MoTaNb₂W₄ (No. 12) by DFT-PBEsol => density of states within about 0.2 eV of the Fermi level 0.469 states/eV per atom, shear modulus (Hill average) 109.7 GPa, Young's modulus (Hill average) 289.6 GPa, Poisson's ratio (Hill average) 0.320, longitudinal speed of sound in a polycrystal 5.196 km/s, transverse speed of sound in a polycrystal 2.674 km/s
V₃Zn₃Al (No. 176), (0001) slab, 10.9-Å-thick slab by DFT-PBEsol => density of states within about 0.2 eV of the Fermi level 0.779 states/eV per atom
LaZr2Ir2 (I4/mmm), at 1 GPa by DFT-r2SCAN => density of states within about 0.2 eV of the Fermi level 0.702 states/eV per atom
Y₄Sc (No. 87) by DFT-HSE06 => density of states within about 0.2 eV of the Fermi level 1.463 states/eV per atom
Au2InBi (P4/mmm), -2.25% uniaxial strain along [100], other dimensions held by PBEsol+D3 => density of states within about 0.2 eV of the Fermi level 0.420 states/eV per atom, mean Fermi velocity 10.17 10⁵ m/s
Ti₄NbCN₄ (No. 139), (001) slab, 10.6-Å-thick slab by DFT-PBEsol => density of states within about 0.2 eV of the Fermi level 0.425 states/eV per atom
GaGe₂SbSe₅ (No. 156) by optPBE-vdW => density of states within about 0.2 eV of the Fermi level 0.319 states/eV per atom
Zr₂Se (No. 194), +1.5% biaxial (11-20) strain at constant perpendicular cell length by TM => density of states within about 0.2 eV of the Fermi level 0.559 states/eV per atom, energy relative to the unstrained cell 8.305 meV/atom, mean in-plane stress, positive in tension 4.028 GPa
Na₂Hg₂CaBi₂ (No. 166), under biaxial strain of -2% in the (0001) plane by TM => density of states within about 0.2 eV of the Fermi level 0.397 states/eV per atom
CrIrGa₂ (No. 225), (110) slab, 8.5-Å-thick slab by DFT-HSE06 => density of states within about 0.2 eV of the Fermi level 0.277 states/eV per atom, spin polarisation near the Fermi level -18.28 %, largest spin moment on one atom 3.716 μB
Pd2InAl (P4/mmm) by WC => density of states within about 0.2 eV of the Fermi level 0.337 states/eV per atom
Ta₂SiGe₃ (No. 8) by BEEF-vdW => density of states within about 0.2 eV of the Fermi level 0.282 states/eV per atom
Pd2Se3 (R-3m) by rev-vdW-DF2 => density of states within about 0.2 eV of the Fermi level 0.348 states/eV per atom
ScPt₂Zn₂Ga₂ (No. 166), (0001) slab, 6.9-Å-thick slab by DFT (LDA) => density of states within about 0.2 eV of the Fermi level 0.517 states/eV per atom
Hf₂V₃Co (No. 166), +2% [11-20] uniaxial strain by HSEsol => density of states within about 0.2 eV of the Fermi level 0.312 states/eV per atom, energy relative to the unstrained cell 3.094 meV/atom, uniaxial stress, positive in tension 3.523 GPa
HfNbSe₂Te₂ (No. 12), under biaxial strain of +0.5% in the (100) plane by r2SCAN+rVV10 => density of states within about 0.2 eV of the Fermi level 0.474 states/eV per atom, energy relative to the unstrained cell 0.414 meV/atom, mean in-plane stress, positive in tension 0.576 GPa